Q: What does DFT-r2SCAN give for the Mössbauer signal from 119Sn nuclei in LaNbNi2Sn2 (space group Pmn21, orthorhombic)?
A: The ⟨δ⟩ relative to CaSnO3 or SnO2 is 1.68 mm/s.